At the PET-OMat-S (machine-learned potential) level, wurtzite GaN (space group P63mc) shows a volume of the unit cell (4 atoms) of 47.02 Å³.

According to r2SCAN, Fe2Ga3 (space group P-3m1) has a conventional cell volume of 73.88 Å³ and a number of atoms in the cell of 5.

According to PBE, ScTiN2 (space group Pmmn) has a volume of the conventional unit cell of 83.65 Å³ and a number of atoms in the cell of 8.

According to r2SCAN+rVV10, C17H16O3S (space group P-1) has a unit cell volume of 674.9 Å³ and a number of atoms in the cell of 74.